[DFT (r2SCAN)] V6RuGa (Pm-3, no. 200) (remark: metallic, and in good metals electrons carry most of the heat): Pugh's ratio B/G = 2.32, longitudinal speed of sound = 6.71 km/s, shear wave velocity = 3.51 km/s, Debye velocity = 3.92 km/s, Debye temperature = 493 K, amorphous limit of the lattice thermal conductivity = 1.4 W/m-K
[r2SCAN+rVV10 and r2SCAN] AgGaSnSe4 (I-4, no. 82): elastic stiffness constant C16 = 0.6 GPa
[HSE06 + SOC] SrCa2F6 (I4/mmm, no. 139), positive charge carriers (holes): maximum PF/τ at 300 K = 35 ×10¹⁰ W/(m K² s), maximum PF/τ at 600 K = 52 ×10¹⁰ W/(m K² s), maximum PF/τ at 900 K = 57 ×10¹⁰ W/(m K² s)
[rev-vdW-DF2] MgAl2GeO6 (P-3m1, no. 164), -2.4% biaxial strain in the (0001) plane: strain energy per atom = 15.69 meV per atom, average in-plane stress (tensile positive) = -10.09 GPa
[DFT (r2SCAN)] Sr2LaAg2 (P4/mbm, no. 127): 5d orbital population per La atom (occupied states) = 2.6, occupied La 5d band center relative to the Fermi level = -1.06 eV, 4f orbital population per La atom (occupied states) = 0.1, occupied La 4f band center relative to the Fermi level = -1.48 eV, 4d orbital population per Ag atom (occupied states) = 9.9, occupied Ag 4d band center relative to the Fermi level = -5.03 eV
[DFT (r2SCAN)] Cs2SnBrCl3I2 (Fmm2): average electron effective mass = 0.43 m₀
[DFT (r2SCAN)] HfTi2Ru (P4/mmm, no. 123): unscreened intraband plasma energy = 4.40 eV, lowest principal unscreened plasma frequency = 3.67 eV, energy of the lowest plasmon mode = 9.70 eV, fraction of incident sunlight absorbed by an opaque specimen = 41 %, T_lum (film thickness 10 nm) = 18 %, width of the hyperbolic region = 0.00 eV
[hybrid DFT (HSE06)] PbCrF5 (C2/c, no. 15): max. abs. magnetic moment per Cr atom (within atomic spheres) = 2.40 μ_B